Q: What does r2SCAN meta-GGA give for Ba2O6RhRu [C2/m]?
A: The magnetic moment is 0.00 μB per formula unit.

Q: What does r2SCAN+U give for Ba7BiCu4Ir4O24 [Pc] (remark: the magnetic order is undecided)?
A: The total magnetic moment per formula unit is 0.74 μB.

Task: estimate the r2SCAN meta-GGA result for AlYZn11 [C2/m].
Answer: total spin moment 0.00 μB per formula unit

Q: What does DFT (PBEsol) give for As2Co2Th [P4/nmm] (remark: other calculations of this phase find no net moment)?
A: The total magnetic moment per formula unit is 0.61 μB.